Simulation summary

SrIr6Si4 (P-6m2) was studied in r2SCAN, where its wavelength of the reflectance dip equals 690 nm and its reflectivity at the dip wavelength equals 48 %.
Within r2SCAN, Zn7Cu5 (#12) is found to have a wavelength of the reflectance dip of 540 nm and a reflectivity at the dip wavelength of 58 %.
TiVMn2 (Fm-3m) was studied in r2SCAN, where its wavelength of the reflectance dip equals 430 nm and its reflectivity at the dip wavelength equals 47 %.
Within r2SCAN, gamma''-Ni3Nb (#139) is found to have a wavelength of the reflectance dip of 400 nm and a reflectivity at the dip wavelength of 59 %.
Within r2SCAN, Zn4Pt2Y (#136) is found to have a wavelength of the reflectance dip of 410 nm and a reflectivity at the dip wavelength of 46 %.
Within r2SCAN, In3AuSr (#107) is found to have a wavelength of the reflectance dip of 520 nm and a reflectivity at the dip wavelength of 55 %.
Within r2SCAN, YScZn2 (Fm-3m) is found to have a wavelength of the reflectance dip of 480 nm and a reflectivity at the dip wavelength of 39 %.
Within r2SCAN, Hf4CuSnC2 (P-6m2) is found to have a wavelength of the reflectance dip of 610 nm and a reflectivity at the dip wavelength of 45 %.
Pt5NiFe4 (#123) was studied in r2SCAN, where its wavelength of the reflectance dip equals 720 nm and its reflectivity at the dip wavelength equals 56 %.
Within r2SCAN, AlInCa (#187) is found to have a wavelength of the reflectance dip of 430 nm and a reflectivity at the dip wavelength of 50 %.
Within r2SCAN, Ti6C2ON3 (#12) is found to have a wavelength of the reflectance dip of 460 nm and a reflectivity at the dip wavelength of 21 %.
Co2TbB2 (#139) was studied in r2SCAN, where its wavelength of the reflectance dip equals 410 nm and its reflectivity at the dip wavelength equals 35 %.
Y6In2BO (Fm-3m) was studied in r2SCAN, where its wavelength of the reflectance dip equals 660 nm and its reflectivity at the dip wavelength equals 45 %.
Y4NiAg3 (P4/mmm) was studied in r2SCAN, where its wavelength of the reflectance dip equals 390 nm and its reflectivity at the dip wavelength equals 29 %.
InAg2TlSe4 (#82) was studied in r2SCAN+rVV10, where its wavelength of the reflectance dip equals 570 nm and its reflectivity at the dip wavelength equals 22 %.
Within r2SCAN, Ba2PdCuP2 (P-6m2) is found to have a wavelength of the reflectance dip of 720 nm and a reflectivity at the dip wavelength of 29 %.
PtSc6As2 (#189) was studied in r2SCAN, where its wavelength of the reflectance dip equals 450 nm and its reflectivity at the dip wavelength equals 34 %.
Within r2SCAN+rVV10, La3AsP2 (I4/mmm) is found to have a wavelength of the reflectance dip of 480 nm and a reflectivity at the dip wavelength of 29 %.
Ir2Ca2Ge (#15) was studied in r2SCAN, where its wavelength of the reflectance dip equals 630 nm and its reflectivity at the dip wavelength equals 40 %.
Within r2SCAN, Au2ScSr (#225) is found to have a wavelength of the reflectance dip of 460 nm and a reflectivity at the dip wavelength of 42 %.
cesium-intercalated graphite (CsC8) (#180) was studied in r2SCAN, where its wavelength of the reflectance dip equals 480 nm and its reflectivity at the dip wavelength equals 2 %.
RhCoFe2 (#123) was studied in r2SCAN, where its wavelength of the reflectance dip equals 660 nm and its reflectivity at the dip wavelength equals 50 %.
Within r2SCAN, SnAgMg6 (#123) is found to have a wavelength of the reflectance dip of 430 nm and a reflectivity at the dip wavelength of 74 %.
AuAg5Mg4 (#12) was studied in r2SCAN, where its wavelength of the reflectance dip equals 580 nm and its reflectivity at the dip wavelength equals 72 %.